First-principles data

| Crystal | Space group | Method | Result |
|---|---|---|---|
| orthorhombic BaInGa₂Sn | Imm2, No. 44 | r2SCAN | mean Bader atomic volume of barium 28.5 Å³; mean Bader atomic volume of indium 26.6 Å³; mean Bader atomic volume of gallium 23.8 Å³; mean Bader atomic volume of tin 32.2 Å³ |
| orthorhombic Sc₃C₂F | Immm, No. 71 | r2SCAN | mean Bader atomic volume of scandium 9.7 Å³; mean Bader atomic volume of carbon 17.7 Å³; mean Bader atomic volume of fluorine 12.5 Å³ |
| La3Ge4Si2 | C2/m | r2SCAN | mean Bader atomic volume of lanthanum 23.2 Å³; mean Bader atomic volume of germanium 23.9 Å³; mean Bader atomic volume of silicon 22.4 Å³ |
| orthorhombic Eu₂RhCuIn₄ | Amm2, No. 38 | r2SCAN | mean Bader atomic volume of europium 20.9 Å³; mean Bader atomic volume of rhodium 23.4 Å³; mean Bader atomic volume of copper 18.7 Å³; mean Bader atomic volume of indium 24.9 Å³ |
| TaNi4Ga | C2/m | r2SCAN | mean Bader atomic volume of tantalum 12.9 Å³; mean Bader atomic volume of nickel 11.9 Å³; mean Bader atomic volume of gallium 12.0 Å³ |
| monoclinic LiTl₂SnBr₆ | P2₁/c, No. 14 | r2SCAN+rVV10 | mean Bader atomic volume of lithium 3.9 Å³; mean Bader atomic volume of thallium 31.2 Å³; mean Bader atomic volume of tin 18.2 Å³; mean Bader atomic volume of bromine 36.0 Å³ |
| tetragonal Ca₂Pt₇CuP₃ | I4̄m2, No. 119 | r2SCAN | mean Bader atomic volume of calcium 12.1 Å³; mean Bader atomic volume of platinum 19.6 Å³; mean Bader atomic volume of copper 10.7 Å³; mean Bader atomic volume of phosphorus 14.5 Å³ |
| orthorhombic Sc₂ZrFe | Imm2, No. 44 | r2SCAN | mean Bader atomic volume of scandium 13.7 Å³; mean Bader atomic volume of zirconium 25.5 Å³; mean Bader atomic volume of iron 26.9 Å³ |